First-principles data

C$_{12}$H$_{14}$Cl$_{2}$N$_{2}$OSZn (P$\bar{1}$, No. 2) by r2SCAN+rVV10 → size of the O NMR quadrupolar coupling C$_{Q}$ 10.4 MHz, max. NQR freq. (O) 3.12 MHz, V$_{zz}$ at the S nucleus -20.8 ×10²¹ V/m², asymmetry parameter of the electric field gradient at S 0.42, size of the S NMR quadrupolar coupling C$_{Q}$ 34.9 MHz, max. NQR freq. (S) 18.0 MHz